Simulation summary

C$_{2}$TaZr [R$\bar{3}$m, no. 166] by DFT-r2SCAN => square root of the c-axis mean-square displacement (MSD) of Zr at 298 K 0.053 Å, 298 K rms displacement ⟨u_⊥c²⟩^(1/2) of zirconium atoms 0.050 Å, square root of the c-axis mean-square displacement (MSD) of Ta at 298 K 0.050 Å, 298 K rms displacement ⟨u_⊥c²⟩^(1/2) of tantalum atoms 0.055 Å, square root of the c-axis mean-square displacement (MSD) of C at 298 K 0.059 Å, 298 K rms displacement ⟨u_⊥c²⟩^(1/2) of carbon atoms 0.059 Å
Cl$_{2}$Gd [R3m, no. 160] by r2SCAN+rVV10 => E$_{hull}$ 0.0 meV atom⁻¹, cohesive energy 4.73 eV per atom, ρ 4.86 g/cm^3
MoO$_{3}$(1 0 $\bar{1}$) slab [Pc, no. 7], top layer a half layer of O, then 2 O and Mo$_{2}$O, from the bulk band edges by DFT-HSE06 => surface electron affinity 6.47 eV; vs lab value: MoO3 (Pnma): surface electron affinity = 6.4 eV
Ra3TiO5 [I4/mcm] by DFT-r2SCAN => enthalpy of formation -3.05 eV per atom
C$_{12}$H$_{12}$BiI$_{3}$N$_{2}$ [P$\bar{1}$, no. 2] by r2SCAN+rVV10 => m$_{e}$* 1.50 m_0
BaNa$_{2}$O$_{4}$Si [I$\bar{4}$2m, no. 121] by r2SCAN shifted to the HSE06 gap => direct absorption onset at α = 1 μm⁻¹ 6.38 eV, calculated onset–gap separation (E$_{onset}$ − E$_{gap}$) 0.64 eV, direct absorption onset at α = 10 μm⁻¹ 6.93 eV, absorption coefficient at 589 nm from direct transitions 0.00 per μm, ideal solar conversion efficiency of a 0.5 micron thick PV cell without phonon-assisted absorption 0.0 %
CrSe$_{6}$Ta$_{3}$ [P6$_{3}$22, no. 182] by DFT-r2SCAN => principal component of the electric field gradient at the chromium site -1.55 ×10²¹ V/m², Cr-site field-gradient asymmetry parameter 0.00, magnitude of e²qQ/h at the Cr site 5.61 MHz, highest NQR transition frequency for Cr 2.81 MHz, principal component of the electric field gradient at the selenium site 7.37 ×10²¹ V/m², Se-site field-gradient asymmetry parameter 0.17
GePt$_{2}$SnZr$_{2}$ [R3m, no. 160] by DFT-PBEsol => m$_{e}$* 0.95 m_0
AlCuSe$_{4}$Zn$_{2}$ [I$\bar{4}$, no. 82] by r2SCAN+rVV10 => bulk elastic modulus 71 GPa
N$_{6}$Nb$_{5}$ [P6$_{3}$/mcm, no. 193], Co in dilute solid solution by DFT-r2SCAN (remark: it replaces Nb; with a chemical potential of -1.92 eV for the replaced atom) => heat of solution ΔH$_{sol}$ from the pure element -0.03 eV
CsCl-type PrMg (110)/cubic MgAl$_{2}$O$_{4}$ (110) by r2SCAN+rVV10 (remark: this method failed a lab check: work of separation) => interfacial work of separation 1.70 J/m^2
chalcopyrite CuAlS2 [I-42d], electrons by HSE06 + SOC => thermopower at 600 K for a doping level of 1e+18 cm⁻³ -551 μV K⁻¹, thermopower at 600 K for a doping level of 1e+19 cm⁻³ -356 μV K⁻¹, thermopower at 600 K for a doping level of 1e+20 cm⁻³ -186 μV K⁻¹, thermopower at 600 K for a doping level of 1e+21 cm⁻³ -67 μV K⁻¹